First-principles data

HISS predicts that Rh5Ge3 [Cmmm] has a unit-cell volume of 217.2 Å³ and a number of atoms in the cell of 16.
EAM (force field) predicts that FeCo2Ni [P4/mmm] has a unit cell volume of 44.73 Å³ and a number of atoms in the cell of 4.
HSE06 predicts that ordered Hf0.75Zr0.25O2 [C2/m] has a volume of the conventional unit cell of 303.0 Å³, a number of atoms in the cell of 24 and a volume per atom of 12.62 Å³.
r²SCAN predicts that Nb3Te5 [P1] has a conventional cell volume of 414.7 Å³ and a number of atoms in the cell of 16.
SG4 gives Mg3CuZn2CdSi2 [Amm2] a cell volume of 305.1 Å³ and a number of formula units Z of 2.
r²SCAN gives NaBaBO3 [C2/m] a unit cell volume (Z = 4) of 323.4 Å³.
LDA predicts that TaNiP [P63/mmc] has a unit cell volume (6 atoms) of 77.00 Å³.
r²SCAN predicts that cubic CdTe has a cell volume V of 282.0 Å³ and a number of atoms in the cell of 8.
r²SCAN gives CoNi6Cu5 [Immm] a cell volume (Z = 2) of 261.6 Å³.
MACE-MPA-0 (machine-learned potential) predicts that Fe5Co [P-3m1] has a cell volume (Z = 1) of 70.83 Å³ and a volume per atom of 11.80 Å³.
r²SCAN gives GaAl3P3Bi [R3m] a cell volume (hexagonal axes) of 551.0 Å³ and a number of formula units Z of 3.
GGA-PBEsol gives CuAl2Se4 [I-42m] a unit cell volume of 315.7 Å³ and a number of formula units Z of 2.
r²SCAN gives HfTi3N4 [Pm-3m] a unit-cell volume of 81.02 Å³ and a number of formula units Z of 1.
GGA-PBEsol gives NaInS2 [R3m] a conventional cell volume (hexagonal axes, Z = 3) of 252.8 Å³ and a volume per atom of 21.06 Å³.
r²SCAN+U predicts that V3NF3 [P-4m2] has a volume of the unit cell (7 atoms) of 80.64 Å³.
r²SCAN gives Y3PdIn2Al3 [P-62m] a volume of the unit cell of 197.2 Å³, a number of atoms in the cell of 9 and a volume per atom of 21.91 Å³.